[r²SCAN+rVV10] Ni2GaSnAl [Cm]: density of states within about 0.4 eV of the Fermi level = 0.234 states/eV per atom, energy relative to the P2/m order = -13.90 meV/atom
[r²SCAN+rVV10] SeF [P1]: volume = 22 Å³ per atom
[r2SCAN] Ir5Si3 [R-3m]: density = 15.14 g/cm³, energy above competing phases = 2 meV/atom, cohesive energy = 6.84 eV/atom, states at Fermi level = 0.31 per eV per atom
[rev-vdW-DF2] MoSeS [P-3m1]: density = 5.91 g/cm³, energy above competing phases = 15 meV/atom
[HSE06 + SOC] Sr3SeS2 [P-3m1], electrons in the conduction band: highest power factor over relaxation time (300 K) = 10 ×10¹⁰ W/(m K² s), highest power factor over relaxation time (600 K) = 29 ×10¹⁰ W/(m K² s), highest power factor over relaxation time (900 K) = 52 ×10¹⁰ W/(m K² s)
[r2SCAN] Ni17S18 [R-3m]: mean Bader basin volume (Ni) = 9.8 Å³, mean Bader basin volume (S) = 18.3 Å³
[r2SCAN] gamma-Si3N4 [Fd-3m], under uniaxial strain of +1.6% in the [001] direction: density = 4.001 g/cm³, mean distance to the nearest neighbour = 1.805 Å, shortest distance from Si to its first shell of neighbours = 1.778 Å, longest distance from Si to its first shell of neighbours = 1.901 Å, mean transverse strain = -0.403 % [observed: unstrained Si3N4 (γ (cubic spinel), Fd-3m): density 4.012 g/cm³ (polycrystal)]
[r²SCAN+rVV10] (1 0 3)-oriented chalcopyrite CdSiSb2 surface: surface energy = 0.7 J/m²
[r²SCAN+rVV10] PbLu2Se4 [Pnma]: formation energy = -1.7 eV per atom
[r2SCAN] CoAlGe [P4/nmm]: net magnetic moment = 0.0 μB per atom
[r²SCAN+U] FrZnVP6O18 [P1]: field gradient Vzz (V) = 8.04 ×10²¹ V/m², field gradient's asymmetry (V) = 0.13, quadrupole coupling size (V) = 10.1 MHz, highest NQR line (V) = 2.16 MHz
[r²SCAN+U] Sr2Fe2O5 [Ima2], calculated at 300 K: lattice thermal conductivity = 2.2 W/(m K), isotopically pure lattice thermal conductivity = 2.2 W/(m K), lattice thermal conductivity in 100 nm grains = 1.7 W/(m K), lattice thermal diffusivity = 0.87 mm²/s, isochoric heat capacity = 2.50 MJ/(m³ K), heat capacity weighted anharmonic linewidth percent of frequency = 8.0
[r2SCAN] Ba3La2(CO3)5F2 [C2/m]: energy above hull = 0.0 meV/atom, cohesive energy = 6.25 eV/atom, density = 4.70 g/cm³
[r²SCAN+SOC] CaLaAgCu [F-43m]: volume = 25 Å³ per atom
[r2SCAN] TaNi6Sn [P4/mmm], +2% biaxial strain in the (110) plane: lowest optical phonon at the zone centre (negative if imaginary) = 107.3 cm⁻¹
[r2SCAN] Nb11RuSi24 [C2]: bulk modulus = 174 GPa
[r²SCAN + SOC] NaCl-type PrP (remark: The undoped crystal's own electrons and holes change the coefficient by 10 μV/K or more up to 10²⁰ per cm³ at 300 K, up to 10²¹ at 600 K and up to 10²¹ at 900 K, and the second set's often at heavier doping and lower temperature too. Those values, of which some even have their sign reversed, hang on the overlap, and on giving electrons and holes the same relaxation time. r2SCAN can close a real gap. In the DFT code and without spin-orbit coupling, HSE06 gives these bands no gap): undoped Seebeck coefficient (300 K) = -4 μV/K, undoped Seebeck coefficient (600 K) = -8 μV/K, undoped Seebeck coefficient (900 K) = -9 μV/K
[r²SCAN-L] MnIr2Ga [P4/mmm] (remark: doubtful): mean Fermi velocity = 2.656 10⁵ m/s
[r2SCAN] Li8NbO6 [P-1]: elastic constant (C24) = -0.4 GPa, elastic constant (C25) = -23.3 GPa, elastic constant (C26) = -4.2 GPa, elastic constant (C34) = 2.8 GPa, elastic constant (C35) = -11.4 GPa, elastic constant (C36) = 3.2 GPa
[r²SCAN+rVV10] Na3NpPu3S8 [R-3m]: effective density of valence states at 300 K = 6.2e+20 per cm³, distance to the next valence band of its spin = 0.00 eV, distance to the valence top of the other spin = 0.07 eV
[AMSET without the carriers' screening of phonons (r²SCAN's bands fitted to HSE06's, without spin-orbit coupling)] MgZnSi2As4 [I-4], temperature: 600, bands: hse06, carriers: holes, doping: 19: mobility of holes at 600 K by AMSET = 72 cm²/(V s), mobility of holes at 600 K by AMSET along the second-best axis = 65 cm²/(V s), share of polar phonons in the pure crystal's scattering of holes at 600 K = 90 %, rate at which polar phonons scatter holes in the pure crystal at 600 K = 44.0 per ps, mobility with 10¹⁹ holes per cm³ at 600 K by AMSET = 46 cm²/(V s), conductivity with 10¹⁹ holes per cm³ at 600 K by AMSET = 74 S/cm
[r²SCAN+U] (0001)-oriented Ba2MnB6O12 surface [R-3], top layer Ba, then B3O6: surface energy = 0.5 J/m²
[r2SCAN] Ca2ZnAl [P4/mmm]: states at the Fermi level = 0.41 per eV per atom
[r2SCAN] ScPt5Al [P4/mmm]: mean interband ε2 from 800 to 2500 nm = 27
[r2SCAN] O0.6667Si0.3333 glass, Si_O, mean of the individual site values (remark: the same calculation in HSE06 failed its lab check; a learned potential made the glass): transition level above valence band (+2/+1) = 1.80 eV, transition level above valence band (+1/0) = 2.81 eV, transition level above valence band (0/-1) = 5.06 eV, transition level above valence band (-1/-2) = 6.15 eV, transition level above valence band (+2/0) = 2.30 eV, transition level above valence band (0/-2) = 5.60 eV
[PBEsol] ordered Ga0.8Al0.2As [I-4]: lowest optical phonon at the zone centre (negative if imaginary) = 85.58 cm⁻¹
[BLYP] wolframite InTaO4 [P2/c], Pt_Ta, on 1 of 4 sublattice sites: theoretical widest gap near the Fermi level = 1.935 eV, theoretical gap between filled and empty levels = 0.151 eV
[HSE06] AuSn3Se2 [P4/nmm]: theoretical band gap = 0.0 eV
[SevenNet-l3i5 (machine-learned potential)] ScFeSiSe [C2/m], 2 + 2 superlattice: volume = 17 Å³ per atom
[PBEsol] CsScTe2 [C2/c]: volume = 43 Å³ per atom
[r²SCAN+SOC] CsCl-type RuAl, -3.6% strain along [001], no Poisson relaxation: resistivity times mean free path, ρλ (in the basal plane) = 5.812 10⁻¹⁶ Ω m², resistivity times mean free path, ρλ (along c) = 5.168 10⁻¹⁶ Ω m², energy relative to the unstrained cell = 20.55 meV/atom, uniaxial stress, positive in tension = -14.37 GPa
[r2SCAN] BaScGa [P4/nmm]: absorption of a small sphere in water (400 to 700 nm) = 17 μm²/μm³, absorption of a small sphere in water (700 to 1350 nm) = 4.9 μm²/μm³